First-principles data

Task: estimate the a learned potential, quasi-harmonic to first order, at constant pressure, on a structure that the potential relaxed and DFT didn't result for Hf3Ir2Si3 (Cmcm).
Answer: constant-pressure heat capacity at 300 K from a machine-learning potential 181.6 J/(mol K)

Task: estimate the DFT-PBEsol result for orthorhombic BaSrAl8 (Cmmm, #65) (remark: doubtful: differences from other cells or methods may come from unequal k-meshes, smearings or other settings).
Answer: αV/3 (300 K) 14.34 ×10⁻⁶ K⁻¹, heat-capacity-weighted average of the mode Grüneisen parameters at 300 K 1.401, constant-pressure heat capacity (Cp) at 300 K 232.2 J/(mol K) and entropy at 298.15 K 299.6 J/(mol K)

Q: What does PBEsol+DMFT at 600 K with a fixed double counting, paramagnetic give for cubic Ni3Ga (Pm-3m, #221) (double counting: fixed, kelvin: 600)?
A: The charge gap of the paramagnetic DMFT solution is 0.0 eV, the ratio of the DMFT effective mass to the band mass is 1.7, the Sommerfeld coefficient γ per formula unit from DMFT is 22.6 mJ/(mol K²), the largest long-lived local moment along one axis in paramagnetic DMFT is 0.2 μB and the largest unscreened (instantaneous) local moment along one axis within DMFT is 1.01 μB.
As measured, Ni3Ga (Cu3Au type, Pm-3m) has a band gap of 0 eV (a metal, no gap) and a Sommerfeld coefficient of 24 mJ/(mol K²).

Task: estimate the PBEsol, quasi-harmonic to first order, at constant pressure, with the electrons' part, if any result for hexagonal Ti3Nb2Si3C (P63/mcm, #193).
Answer: molar heat capacity Cp at 300 K using the PBEsol functional 192.6 J/(mol K)

Task: estimate the PET-OMAD-S (machine-learned potential) result for In2NP (P3m1).
Answer: entropy at 298.15 K 113.20 J/(mol K)

Q: What does DFT-PBEsol give for trigonal Sn3STe2 (P-3m1, #164)?
A: The αV/3 (300 K) is 23.33 ×10⁻⁶ K⁻¹, the CTE perpendicular to c at 300 K is 26.07 ×10⁻⁶ K⁻¹, the linear thermal expansion coefficient parallel to the c axis at 300 K is 17.85 ×10⁻⁶ K⁻¹, the heat-capacity-weighted average of the mode Grüneisen parameters at 300 K is 2.497, the constant-pressure heat capacity (Cp) at 300 K is 154.74 J/(mol K) and the entropy at 298.15 K is 289.32 J/(mol K).

Q: What does PET-OMAD-S (machine-learned potential) give for B2 ScPt?
A: The αV/3 (300 K) is 14.96 ×10⁻⁶ K⁻¹, the heat-capacity-weighted average of the mode Grüneisen parameters at 300 K is 2.688, the constant-pressure heat capacity (Cp) at 300 K is 49.46 J/(mol K) and the entropy at 298.15 K is 85.44 J/(mol K).

Task: estimate the PBEsol, harmonic result for tetragonal LiIrSb (P4/nmm, #129) (element: Sb).
Answer: PBEsol first phonon gap edge ratio (upper/lower, 1 if gapless) 1.13, E_ZPE from PBEsol phonons 36.6 meV per atom, S_vib (298 K, PBEsol) 96.6 J/(mol K), normalized first moment of the Sb partial phonon DOS (PBEsol) 138 1/cm, mean force constant of Sb (PBEsol) 160 N/m and 1D u_rms (Sb, 0 K, PBEsol) 0.0362 Å

Q: What does PET-OMAD-S (machine-learned potential) give for ZrV2B6 (R-3m)?
A: The αV/3 (300 K) is 5.829 ×10⁻⁶ K⁻¹, the heat-capacity-weighted average of the mode Grüneisen parameters at 300 K is 1.352, the constant-pressure heat capacity (Cp) at 300 K is 141.21 J/(mol K) and the entropy at 298.15 K is 102.33 J/(mol K).

Task: estimate the DFT-PBEsol result for greenockite (CdS).
Answer: lowest optical phonon frequency at Γ (imaginary shown as negative) 44.15 1/cm, αV/3 (300 K) 3.583 ×10⁻⁶ K⁻¹, heat-capacity-weighted average of the mode Grüneisen parameters at 300 K 0.426, constant-pressure heat capacity (Cp) at 300 K 46.36 J/(mol K) and entropy at 298.15 K 72.84 J/(mol K)
In the lab, it shows a linear thermal expansion coefficient of 4.2 10⁻⁶/K (300 to 343 K), a Grüneisen parameter of 0.61 (298 K), a heat capacity of 48.7 J/(mol K) (298 K) and a standard entropy of 16.8 cal/(mol K) (greenockite, 298.15 K).

Q: What does DFT-PBEsol give for L12 LaTl3 (Pm-3m, #221)?
A: The lowest optical phonon frequency at Γ (imaginary shown as negative) is 58.28 1/cm, the αV/3 (300 K) is 18.94 ×10⁻⁶ K⁻¹, the heat-capacity-weighted average of the mode Grüneisen parameters at 300 K is 2.044, the constant-pressure heat capacity (Cp) at 300 K is 103.80 J/(mol K) and the entropy at 298.15 K is 217.12 J/(mol K).

Task: estimate the PBEsol, harmonic result for K2PdAs2 (Cmcm).
Answer: PBEsol first phonon gap edge ratio (upper/lower, 1 if gapless) 1.14, E_ZPE from PBEsol phonons 22.5 meV per atom and S_vib (298 K, PBEsol) 212.5 J/(mol K)